Computed values

Task: estimate the r2SCAN meta-GGA result for the Zr-Ir-Zn compound Zr3Ir2Zn in P4/mmm.
Answer: principal component of the electric field gradient at the zinc site 2.27 ×10²¹ V/m², quadrupole asymmetry parameter for zinc 0.00, absolute value of eQV_zz/h at the zinc nucleus 6.69 MHz and highest Zn NQR frequency 2.01 MHz

Q: What does r2SCAN+U+rVV10 give for FeCl3 in P312 (at 600 K)?
A: The phononic part of the thermal conductivity is 1.7 W/(m·K), the isotopically pure κph is 1.7 W/(m·K), the κL at 100 nm grain size is 1.5 W/(m·K), the thermal diffusivity of the lattice is 0.98 mm²/s, the CV per unit volume is 1.75 MJ/(m³ K) and the heat-capacity-weighted anharmonic linewidth-to-frequency ratio in percent is 6.6.